Computed values

[vdW-DF2] vanadium(IV) selenide (#186), lattice parameters set to TaSe2 values: DOS within ~0.4 eV of EF = 0.500 states/eV per atom, spin polarization near EF = 16.55 %, maximum spin magnetic moment on a single atom = 1.097 Bohr magnetons
[HSE06 hybrid DFT] ZrMoSe3Te (#156): DOS within ~0.4 eV of EF = 0.256 states/eV per atom
[r2SCAN meta-GGA] Sr3RhIn3Sn2 (P31m), neutral In vacancy, 27-atom cell (remark: doubtful: the average over energy may be far from the value at the Fermi level itself, and can even change the other way): DOS within ~0.4 eV of EF = 0.502 states/eV per atom
[GGA-PBEsol] ordered Hf0.75Zr2.25O (#155), O-site S (next to 3 Hf and 3 Zr), 1/8 substitution: DOS within ~0.4 eV of EF = 0.608 states/eV per atom
[r2SCAN meta-GGA] Nb3Te4 (#176): DOS within ~0.4 eV of EF = 0.417 states/eV per atom
[r²SCAN+D3(BJ)] HfTa2Pt2S10 (#12), (100)-plane biaxial strain: -1.5%: DOS within ~0.4 eV of EF = 0.273 states/eV per atom, energy relative to the unstrained structure = 3.624 meV/atom, mean biaxial stress (tension positive) = -1.936 GPa
[r2SCAN meta-GGA] La2Sc2Bi2P (#139), neutral P antisite on the Bi site, 35-atom supercell: DOS within ~0.4 eV of EF = 0.838 states/eV per atom
[TM] CsCrS2 (Immm), no spin: DOS within ~0.4 eV of EF = 0.856 states/eV per atom
[TPSS] LaScAl4 (#51), Al-site Si (site 1 of 3), 1/16 substitution: DOS within ~0.4 eV of EF = 0.531 states/eV per atom
[WC+SOC] Zr4NiGe (#124), external pressure of 6 GPa: DOS within ~0.4 eV of EF = 1.025 states/eV per atom
[GGA-PBEsol] HfMn2Pt9 (#123): DOS within ~0.4 eV of EF = 0.675 states/eV per atom, spin polarization near EF = 31.72 %, Hill shear modulus = 100.5 GPa, Hill Young's modulus EH = 265.9 GPa, second-order elastic constant C11 = 349.0 GPa, second-order elastic constant C12 = 203.2 GPa
[SCAN+rVV10] Cu6InSn (#164), superlattice, 2/2 stacking: DOS within ~0.4 eV of EF = 0.284 states/eV per atom
[HSE06+D3(BJ)] WVS2Se2 (P1), As substituting for S (site 4 of 4), 1 in 8 (remark: doubtful: the cell isn't fully relaxed): DOS within ~0.4 eV of EF = 0.287 states/eV per atom
[WC] Pb3Au2Zn2P4 (P-3m1), +2.4% shear strain between [11-20] and [0001]: DOS within ~0.4 eV of EF = 0.199 states/eV per atom
[HSE06 hybrid DFT] MgRhN (#131): DOS within ~0.4 eV of EF = 0.284 states/eV per atom
[r2SCAN meta-GGA] Ti2NbRu6Al3 (P-3m1), neutral Al-on-Ti antisite, 36-atom cell: DOS within ~0.4 eV of EF = 0.629 states/eV per atom
[HSE06 hybrid DFT] tungsten digermanide (#139), W-site Re, 1/9 substitution: DOS within ~0.4 eV of EF = 0.158 states/eV per atom
[r2SCAN meta-GGA] MnPd2Pt2Zn3 (#47): DOS within ~0.4 eV of EF = 0.228 states/eV per atom, spin polarization near EF = -10.18 %, Hill shear modulus = 66.69 GPa, Hill Young's modulus EH = 177.3 GPa, maximum spin magnetic moment on a single atom = 4.227 Bohr magnetons, mixing enthalpy with respect to Pmmm MnPd4Zn3 and Pmmm MnPt4Zn3 = -4.632 meV/atom
[HISS] RuCo2Ni2Si10 (#160), (0001)-plane biaxial strain: -3.6%: DOS within ~0.4 eV of EF = 0.184 states/eV per atom
[r2SCAN meta-GGA] W3MoGe2Si6 (#12), neutral W antisite on the Ge site, 36-atom supercell: DOS within ~0.4 eV of EF = 0.235 states/eV per atom
[r²SCAN+SOC] Zr2AlSi2 (P-1), Ga substituting for Al, 1 in 6: DOS within ~0.4 eV of EF = 0.419 states/eV per atom
[optB88-vdW] HfPtSe2Te2 (C2/m): DOS within ~0.4 eV of EF = 0.257 states/eV per atom
[optPBE-vdW] LaY3Ag4O4 (#107), (100)-plane biaxial strain: -1%: DOS within ~0.4 eV of EF = 0.215 states/eV per atom
[optB88-vdW] Sc4SbAsS2 (#166), superlattice, 2/2 stacking: DOS within ~0.4 eV of EF = 0.445 states/eV per atom
[rev-vdW-DF2] HfPtAl (P31m), neutral Pt vacancy (next to 6 Al and 3 Hf), 27-atom cell: DOS within ~0.4 eV of EF = 0.488 states/eV per atom
[HSE06+D3(BJ)] PtSn2Nb2S10 (#164): DOS within ~0.4 eV of EF = 0.205 states/eV per atom
[v2-sregTM] C8H6N2O2Te4 (P-1), -2% biaxial strain in the (010) plane: DOS within ~0.4 eV of EF = 0.088 states/eV per atom
[r2SCAN meta-GGA] LuWO4 (P2/c), +2.4% biaxial strain in the (010) plane, other dimensions held: DOS within ~0.4 eV of EF = 0.409 states/eV per atom, energy relative to the unstrained structure = 17.11 meV/atom, mean biaxial stress (tension positive) = 9.085 GPa
[GGA-PBEsol] Cu6InO8 (Fm-3m), C substituting for O, 3.12% C: DOS within ~0.4 eV of EF = 0.427 states/eV per atom
[GGA-PBEsol] IrCo7 (#225): DOS within ~0.4 eV of EF = 1.316 states/eV per atom, spin polarization near EF = -36.91 %, maximum spin magnetic moment on a single atom = 1.889 Bohr magnetons
[vdW-DF-cx] Ba4ScBi3O12 (#229), Bi-site Pb, 1/6 substitution (remark: doubtful: the cells may differ in a second way, such as a distortion that only some of them made, so their differences needn't come from the stated change): DOS within ~0.4 eV of EF = 0.119 states/eV per atom
[GGA-PBEsol] MoAl5 (P6322), Na substituting for Al (site 1 of 3), 1 in 40: DOS within ~0.4 eV of EF = 0.249 states/eV per atom